Calculated properties

formula, space group, system, theory, remark, result
Zn₂NF (zinc nitride fluoride), Pna2₁, -, r2SCAN, -, distance to the next valence band 0.00 eV
MnGa₂S₃Te, P1, "neutral S vacancy defect (Vac_S) (site 2 of 3), 35 atoms/cell", r2SCAN, -, mean outward shift of the defect site's first shell of neighbours -0.150 Å; largest shift of a host atom 0.610 Å
Ba₃Fe₂NbO₉, P-3m1, -, r2SCAN+U, -, elastic constant (C11) 288 GPa; elastic constant (C12) 105 GPa; elastic constant (C13) 83.1 GPa; elastic constant (C33) 306 GPa; elastic constant (C44) 75.7 GPa; elastic constant (C14) 26.9 GPa
3R β-copper(I) thiocyanate, -, "substitutional Si impurity at the N site (Si_N), atomic chemical potentials pinned by the products of host decomposition", r2SCAN with HSE06 band edges, -, formation energy with Fermi level in mid gap 5.82 eV
Ni₂V₂O₇ (nickel pyrovanadate), P2₁/c, -, r2SCAN, without scattering by spins, lattice thermal conductivity along a at 300 K by the Boltzmann equation in r2SCAN 8.01 W/(m K); lattice thermal conductivity along b at 300 K by the Boltzmann equation in r2SCAN 9.44 W/(m K); lattice thermal conductivity along c at 300 K by the Boltzmann equation in r2SCAN 8.94 W/(m K); mean lattice thermal conductivity with one isotope of each element at 300 K by the Boltzmann equation in r2SCAN 8.90 W/(m K); lattice thermal conductivity in its best direction at 300 K by the Boltzmann equation in r2SCAN 9.44 W/(m K)
FeCo₅, Cmmm, -, HSE06, -, net magnetic moment 2.1 μB/atom
K₃Ca₂UO₆, C2/m, for T = 300 K, r2SCAN+U, -, median free path (heat carriers) 29 nm; median speed (heat carriers) 2.9 km/s; median lifetime (heat carriers) 9.2 ps
Ba2AgO4, I4/mmm, -, LDA, -, volume 15 Å³/atom
MnP-type zirconium monotelluride, -, -, r2SCAN, -, thermal expansion at 300 K (a) 8.2 ppm/K; thermal expansion at 300 K (b) 13.0 ppm/K; thermal expansion at 300 K (c) 8.7 ppm/K
NbO₂ (niobium dioxide), I4₁/a, -, r2SCAN, -, volume 12 Å³/atom
Ti2PdN, R-3m, -, r2SCAN, "doubtful: the average over energy may be far from the value at the Fermi level itself, and can even change the other way", density of states within about 0.4 eV of the Fermi level 0.618 states/eV per atom
Ti5Ge3, P63/mcm, -, revPBE, -, net magnetic moment 0.0 μB/atom
WMo₃Se₃Te₅, P3m1, biaxially strained by +1.5% in the (0001) plane, rev-vdW-DF2, doubtful: the gap is so narrow that the bands may be crossed or inverted, theoretical band gap 0.0 eV
Tl on ZnS(110), -, -, r2SCAN with HSE06 band edges, this method failed a lab check: a barrier's change between two contacts on one III–V crystal; this method failed a lab check: a barrier's change between two nitrides or other such compounds on Si or Ge, electron barrier 1.74 eV; hole barrier 1.62 eV
B2 ScRh, Pm-3m, -, r2SCAN, -, density 7.42 g/cm³; energy above competing phases -132 meV/atom; cohesive energy 5.81 eV/atom; states at Fermi level 0.27 per eV per atom
Y₅Mg₄Au, P4/mmm, -, r2SCAN, -, bulk modulus 50 GPa
Sc₃IrGaAl₂Ge₂, Amm2, -, r2SCAN, -, "electrons per atom (filled shells, Ga 4p) 2.4; band centre from the Fermi level (filled shells, Ga 4p) -4.19 eV; electrons per atom (filled shells, Al 3p) 2.2; band centre from the Fermi level (filled shells, Al 3p) -4.32 eV; electrons per atom (filled shells, Ge 4s) 1.3; band centre from the Fermi level (filled shells, Ge 4s) -9.55 eV"
L12 TaRh₃, -, -, r2SCAN, -, mean on site force constant (Ta) 172 N/m; mean on site force constant (Rh) 207 N/m
(100) YRhAu₂ surface, I4/mmm, 6.0 Å thick film, LDA, -, work function 4.5 eV
MgGa₂GeO₆, C2/c, -, r2SCAN, -, highest polar longitudinal frequency 870 cm-1
VRu₄Ge₃, I4/mmm, -, SCAN, -, density of states within about 0.2 eV of the Fermi level 0.294 states/eV per atom; spin polarisation near the Fermi level 62.16 %; largest spin moment on one atom 0.905 μB
ZrMn3Sb8, R-3, -, r2SCAN, -, density 6.59 g/cm³; energy above competing phases 188 meV/atom; cohesive energy 3.07 eV/atom; states at Fermi level 0.30 per eV per atom
CdZnSi2As4, I-4, -, HSE06 with spin–orbit coupling, -, undoped conductivity over relaxation time (900 K) 0.00020 ×10¹⁸ per Ω m s
PbCdUO6, Cmmm, -, HSEsol, -, volume 14 Å³/atom